DFT results

[r²SCAN] Sr3MgGeN4 (Pnna), 600 K: lattice thermal conductivity within one 100 nm grain (a) = 1.7 W/(m K), lattice thermal conductivity within one 100 nm grain (b) = 2.0 W/(m K), lattice thermal conductivity within one 100 nm grain (c) = 1.4 W/(m K)
[r²SCAN] Lu2RuO6 (P2/c): volume = 11.8 Å³ per atom
[r²SCAN] CaY2S4 (Cmcm): elastic constant (C44) = 32.1 GPa, elastic constant (C55) = 19.8 GPa, elastic constant (C66) = 48.0 GPa
[r²SCAN] Nb5W4Mn (P4/mmm): formation energy = 0.00 eV per atom